Calculated properties

monoclinic Pb2GaSe2O6BrF2 in P21, no. 4
functional: DFT-r2SCAN
minimum selenium–oxygen bond distance d_min: 1.68 angstrom
minimum gallium–fluorine bond distance d_min: 1.85 angstrom
minimum lead–oxygen bond distance d_min: 2.53 angstrom
minimum lead–bromine bond distance d_min: 3.01 angstrom

SrMgB12 in P4/mmm
functional: DFT-r2SCAN
d_NN(B–B): 1.64 angstrom
minimum magnesium–boron bond distance d_min: 3.03 angstrom
minimum strontium–boron bond distance d_min: 3.05 angstrom